* C4H4KN3O5 (P21/c): r²SCAN+rVV10 K 3p PDOS per atom integrated over occupied states 6.0, occupied K 3p band center relative to the valence band maximum -10.36 eV, C 2p PDOS per atom integrated over occupied states 2.3, occupied C 2p band center relative to the valence band maximum -5.52 eV, O 2p PDOS per atom integrated over occupied states 4.8, occupied O 2p band center relative to the valence band maximum -2.68 eV
* MgAu5 (C2/m, #12): r²SCAN Au 5d PDOS per atom integrated over occupied states 9.8, DOS-weighted average of E − EF over occupied Au 5d states -4.59 eV
* Al2(HPO3)3 (P63/m): r²SCAN O 2p PDOS per atom integrated over occupied states 5.1, occupied O 2p band center relative to the valence band maximum -2.59 eV
* Sr2NiPd3Sb4 (P-4m2, #115): r²SCAN Sb 5p PDOS per atom integrated over occupied states 3.7, DOS-weighted average of E − EF over occupied Sb 5p states -3.34 eV
* Ca3PtSi3 (C2/m): r²SCAN Pt 5d PDOS per atom integrated over occupied states 9.1, DOS-weighted average of E − EF over occupied Pt 5d states -3.71 eV, Si 3p PDOS per atom integrated over occupied states 3.5, DOS-weighted average of E − EF over occupied Si 3p states -2.60 eV
* YNiIr2Si2 (Imma, #74): r²SCAN Y 4d PDOS per atom integrated over occupied states 2.1, DOS-weighted average of E − EF over occupied Y 4d states -3.33 eV, Ni 3d PDOS per atom integrated over occupied states 8.9, DOS-weighted average of E − EF over occupied Ni 3d states -2.68 eV, Ir 5d PDOS per atom integrated over occupied states 8.1, DOS-weighted average of E − EF over occupied Ir 5d states -3.73 eV
* ScMg2In (Cmcm, #63): r²SCAN Sc 3d PDOS per atom integrated over occupied states 2.1, DOS-weighted average of E − EF over occupied Sc 3d states -1.30 eV, In 5s PDOS per atom integrated over occupied states 1.5, DOS-weighted average of E − EF over occupied In 5s states -5.86 eV, In 5p PDOS per atom integrated over occupied states 3.4, DOS-weighted average of E − EF over occupied In 5p states -2.27 eV
* Ca3Zn2Sn (Cmmm, #65): r²SCAN Zn 3d PDOS per atom integrated over occupied states 10, DOS-weighted average of E − EF over occupied Zn 3d states -7.27 eV, Sn 5s PDOS per atom integrated over occupied states 1.8, DOS-weighted average of E − EF over occupied Sn 5s states -7.16 eV, Sn 5p PDOS per atom integrated over occupied states 3.9, DOS-weighted average of E − EF over occupied Sn 5p states -1.86 eV